DFT results

Q: What does vdW-DF-cx give for rutile F2Fe (P4_2/mnm)?
A: The volume of the conventional unit cell (6 atoms) is 72.24 Å³.

Q: What does LDA give for Cd2Zn2STe2Se (Pm)?
A: The volume of the conventional unit cell (8 atoms) is 212.3 Å³.

Q: What does r²SCAN give for Pr4Si5Zn3 (P-6m2)?
A: The volume of the conventional unit cell is 255.8 Å³ and the number of atoms in the cell is 12.

Task: estimate the rev-vdW-DF2 result for Br4GeP4Si3 (C2).
Answer: volume of the conventional unit cell 656.5 Å³ and number of formula units Z 2

Q: What does N12 give for CaHSbZn (R-3m)?
A: The volume of the conventional unit cell (hexagonal axes, 24 atoms) is 486.3 Å³.

Task: estimate the PBEsol result for CdO3Zr (Pnma).
Answer: volume of the conventional unit cell 249.6 Å³ and number of formula units Z 4

Task: estimate the r²SCAN result for ZrIrZn (Cmcm).
Answer: volume of the conventional unit cell 204.7 Å³ and number of formula units Z 4

Q: What does PBE+D3(BJ) give for Cd2SeTe (P3m1)?
A: The volume of the conventional unit cell is 127.0 Å³ and the number of formula units Z is 1.

Q: What does PBEsol give for V (Fddd)?
A: The volume of the conventional unit cell is 104.9 Å³, the number of atoms in the cell is 8 and the volume per atom is 13.11 Å³.

Task: estimate the PBEsol result for L21 GaIr2Mn.
Answer: volume of the conventional unit cell (Z = 4) 217.2 Å³

Q: What does LDA give for AgInS2 (P3m1)?
A: The volume of the conventional unit cell is 94.20 Å³ and the number of atoms in the cell is 4.

Q: What does r²SCAN+rVV10 give for InNbTe2 (P-6m2)?
A: The volume of the conventional unit cell is 114.0 Å³ and the number of atoms in the cell is 4.

Task: estimate the PBE+D4 result for Al3As2Sb (Cm).
Answer: volume of the conventional unit cell 596.3 Å³ and number of atoms in the cell 24

Q: What does PBE give for normal spinel Zn2SnO4 (Fd-3m)?
A: The volume of the conventional unit cell (Z = 8) is 671.3 Å³.

Task: estimate the PET-OMat-S (machine-learned potential) result for Sb4Ga3BN8 (Pm).
Answer: volume of the conventional unit cell 254.1 Å³ and number of atoms in the cell 16

Task: estimate the MACE-MPA-0 (machine-learned potential) result for MgAl (Pm-3m).
Answer: volume of the conventional unit cell 38.98 Å³ and number of atoms in the cell 2